First-principles data

Calculations on orthorhombic CuYCaTe2S (Cmcm) with r2SCAN yield an energy offset between the first and second valence bands of 0.00 eV.

With r2SCAN+rVV10, we obtain for monoclinic C2H14B2N2 (P21/c) an energy offset between the first and second valence bands of 0.00 eV.

With r2SCAN+rVV10, we obtain for orthorhombic Sn2Ca3S7 (Ima2) an energy offset between the first and second valence bands of 0.00 eV.

With r2SCAN, we obtain for rhombohedral Ba10N5ClF4 (R-3m) an energy offset between the first and second valence bands of 0.01 eV.

Calculations on orthorhombic Y2BaSe4 (Cmcm) with r2SCAN+rVV10 yield an energy offset between the first and second valence bands of 0.00 eV.

With r2SCAN+rVV10, we obtain for LaBi3S6 (P21/m) an energy offset between the first and second valence bands of 0.00 eV.

With r2SCAN+rVV10, we obtain for CsSmCdTe3 (Cmcm) an energy offset between the first and second valence bands of 0.06 eV.

Calculations on tetragonal ordered Cs0.5K0.5MgP (P4mm) with r2SCAN+rVV10 yield an energy offset between the first and second valence bands of 0.00 eV.

Calculations on orthorhombic BaAgCs2Br5 (Cmc21) with r2SCAN+rVV10 yield an energy offset between the first and second valence bands of 0.06 eV.

Calculations on 2H-molybdenum disulfide (P63/mmc) with r2SCAN+rVV10 yield an energy offset between the first and second valence bands of 0.53 eV.

Calculations on monoclinic Be2MgTe3 (Cc) with r2SCAN+rVV10 yield an energy offset between the first and second valence bands of 0.01 eV.

With r2SCAN, we obtain for rhombohedral AgK3Rb4F8 (R-3m) an energy offset between the first and second valence bands of 0.00 eV.

With r2SCAN+rVV10, we obtain for monoclinic InRbCsCl3 (C2/m) an energy offset between the first and second valence bands of 1.75 eV.

Calculations on monoclinic Pb4O2SBr2 (C2/m) with r2SCAN+rVV10 yield an energy offset between the first and second valence bands of 0.54 eV.

Calculations on RuAsTe (P21/c) with r2SCAN yield an energy offset between the first and second valence bands of 0.00 eV.

Calculations on tetragonal CdBeGe2As4 (I-4) with r2SCAN yield an energy offset between the first and second valence bands of 0.00 eV.

With r2SCAN+rVV10, we obtain for Cs3K2AgBi2 (R-3m) an energy offset between the first and second valence bands of 0.00 eV.

With r2SCAN+rVV10, we obtain for rhombohedral HoRbSeS (R3m) an energy offset between the first and second valence bands of 0.00 eV.

Calculations on LiPaCSe (R-3m) with r2SCAN yield an energy offset between the first and second valence bands of 1.04 eV.

With r2SCAN, we obtain for trigonal Cd2Na14O9 (P-3) an energy offset between the first and second valence bands of 0.00 eV.

With r2SCAN+rVV10, we obtain for trigonal PbLiCsCl6 (P312) an energy offset between the first and second valence bands of 0.00 eV.

Calculations on triclinic C6H15AgF6N3P (P-1) with r2SCAN+rVV10 yield an energy offset between the first and second valence bands of 0.09 eV.

With r2SCAN, we obtain for orthorhombic tantalum pentoxide (Cmcm) an energy offset between the first and second valence bands of 0.36 eV.

With r2SCAN, we obtain for Li3AgH4 (Pmn21) an energy offset between the first and second valence bands of 0.32 eV.